{"formula": "Ce2SeBr2", "sg": "R-3m", "xc": "r2SCAN+rVV10", "formation energy [eV/atom]": -2.0}
{"formula": "ThAl3", "sg": "P63/mmc", "xc": "r²SCAN", "permittivity at 633 nm (ε1)": -6.8, "permittivity at 633 nm (ε2)": 32}
{"formula": "KCdSb", "sg": "P4/nmm", "case": "electrons in the conduction band", "xc": "HSE06 + SOC", "Seebeck coefficient at 900 K (doping 1e+18 per cm³) [μV/K]": -73, "Seebeck coefficient at 900 K (doping 1e+19 per cm³) [μV/K]": -102, "Seebeck coefficient at 900 K (doping 1e+20 per cm³) [μV/K]": -110}
{"formula": "Ca3N", "sg": "P-3m1", "xc": "r2SCAN+rVV10", "bulk modulus [GPa]": 33}